| compound | symmetry | method | result |
|---|---|---|---|
| C11H13N5O4 | P2_1 | r²SCAN+rVV10 | per-atom electron population of the occupied N(2p) states 3.6; occupied N 2p band center relative to the valence band maximum -4.50 eV |
| BaGeSi | P2_13 | DFT-r2SCAN | per-atom electron population of the occupied Ba(5p) states 6.0; occupied Ba 5p band center relative to the valence band maximum -14.05 eV; per-atom electron population of the occupied Ge(4s) states 1.5; occupied Ge 4s band center relative to the valence band maximum -8.92 eV; per-atom electron population of the occupied Ge(4p) states 3.3; occupied Ge 4p band center relative to the valence band maximum -3.23 eV |
| RbTl2Zn2F7 | I4/mmm | DFT-r2SCAN | per-atom electron population of the occupied Rb(4p) states 6.0; occupied Rb 4p band center relative to the valence band maximum -8.00 eV; per-atom electron population of the occupied Tl(6s) states 1.8; occupied Tl 6s band center relative to the valence band maximum -2.13 eV; per-atom electron population of the occupied Tl(6p) states 0.5; occupied Tl 6p band center relative to the valence band maximum -3.00 eV |
| Cs3CaHg2Br9 | P-3m1 | r²SCAN+rVV10 | per-atom electron population of the occupied Cs(5p) states 6.0; occupied Cs 5p band center relative to the valence band maximum -6.81 eV; per-atom electron population of the occupied Hg(5d) states 10; occupied Hg 5d band center relative to the valence band maximum -5.72 eV; per-atom electron population of the occupied Br(4p) states 5.7; occupied Br 4p band center relative to the valence band maximum -1.34 eV |
| BiOF | Pnma | DFT-r2SCAN | per-atom electron population of the occupied F(2p) states 5.6; occupied F 2p band center relative to the valence band maximum -3.47 eV |
| NaH2As3O9 | P-1 | DFT-r2SCAN | per-atom electron population of the occupied O(2p) states 4.9; occupied O 2p band center relative to the valence band maximum -2.41 eV |
| Cs2RbNbTe4 | I-42m | r²SCAN+rVV10 | per-atom electron population of the occupied Cs(5p) states 6.0; occupied Cs 5p band center relative to the valence band maximum -8.23 eV; per-atom electron population of the occupied Rb(4p) states 6.0; occupied Rb 4p band center relative to the valence band maximum -10.98 eV; per-atom electron population of the occupied Nb(4d) states 4.0; occupied Nb 4d band center relative to the valence band maximum -1.70 eV |
| Mn3Sn2 | Pnma | DFT-r2SCAN | per-atom electron population of the occupied Mn(3d) states 5.7; mean energy of the filled manganese 3d states measured from the Fermi level -2.86 eV; per-atom electron population of the occupied Sn(5s) states 1.5; mean energy of the filled tin 5s states measured from the Fermi level -7.92 eV; per-atom electron population of the occupied Sn(5p) states 3.2; mean energy of the filled tin 5p states measured from the Fermi level -3.24 eV |